DFT results

Q: What does r2SCAN give for Sn<sub>4</sub>Pd<sub>2</sub>Ni in C2/m, #12?
A: The Pd NQCC (absolute value) is 90.5 MHz and the highest Pd NQR frequency is 25.9 MHz.